1. beta-CsCrCl$_3$: DFT-r2SCAN (remark: not the ground state) conventional cell volume 570.5 Å³, number of atoms in the cell 20
2. Tb$_8$CrTe$_{13}$Cl (space group Cmc2$_1$): DFT-r2SCAN conventional cell volume (92 atoms) 2655 Å³
3. HfMnFeAl (space group F-43m): DFT-r2SCAN conventional cell volume (Z = 4) 238.2 Å³, volume per atom 14.89 Å³
4. Sc2PbSnO6 (space group P4/mmm): DFT-PBEsol conventional cell volume 139.9 Å³, number of formula units Z 1
5. TaCu$_2$ (space group I4/mmm): PET-OMat-S (machine-learned potential) conventional cell volume (Z = 2) 84.08 Å³, volume per atom 14.01 Å³
6. K2TeI3Br (space group Fmm2): DFT-r2SCAN conventional cell volume (Z = 4) 1196 Å³, volume per atom 42.70 Å³
7. Pd$_8$In$_2$S (space group Immm): DFT-r2SCAN conventional cell volume (Z = 2) 352.0 Å³
8. Eu$_3$Zn$_6$Ge$_2$ (space group Im$\bar{3}$m): PBE+U conventional cell volume 941.6 Å³, number of formula units Z 4